Simulation summary

* amorphous 62.6ZrO2-25.7TiO2-11.7Al2O3 (mol%): r²SCAN+rVV10 (remark: a learned potential made the glass) vibrational entropy at 300 K 2.08 k_B per atom, energy of zero-point motion 74.1 meV/atom
* RhCo4Ga5(110) surface (P4/mmm), 6.1 Å film: PBEsol+DMFT linear specific heat coefficient γ 33.21 mJ/(mol K²)
* amorphous 90.5Al2O3-9.5SrO (mol%): r²SCAN+rVV10 (remark: a learned potential made the glass) vibrational entropy at 300 K 1.62 k_B per atom, energy of zero-point motion 89.5 meV/atom
* Hf2N2S (P-3m1): r2SCAN vibrational entropy S_vib at T = 50 K 8.0 J/(mol K), vibrational entropy S_vib at T = 100 K 30.5 J/(mol K), vibrational entropy S_vib at T = 200 K 75.0 J/(mol K), vibrational entropy S_vib at T = 298 K 110.5 J/(mol K), vibrational entropy S_vib at T = 600 K 186.0 J/(mol K), vibrational entropy S_vib at T = 1000 K 247.0 J/(mol K)